Calculated properties

formula & space group & functional & result \\
\hline
TiCF$_{7}$ & P2, monoclinic & r2SCAN+U+rVV10 & cell volume V (72 atoms) 954.0 Å³ \\
CaIn$_{3}$ & Pm$\bar{3}$m, cubic & PBEsol+D3(BJ) & cell volume V (4 atoms) 93.47 Å³ \\